compound & space group & system & functional & remark & surface energy [J/m²] \\
\hline
indium(III) antimonide & P4$_2$/mnm & (100) slab, 11.9 Å thick film & GAM & doubtful: it includes the strain energy of another functional's geometry & 0.2 \\
Sr$_{32}$Ge$_8$N$_{31}$H & P1 & (1$\bar{1}$1) slab & r²SCAN & may be polar & 0.7 \\